[HSE06] IrF3 [R-3c, no. 167], (10-11) surface plane, half a layer of Ir termination above F, from the bulk band edges: surface ionisation energy = 7.94 eV
[r2SCAN] Ca2MgIn9 [P4/mmm, no. 123]: hyperbolic window width = 0.00 eV, average interband ε₂ between 800 and 2500 nm = 64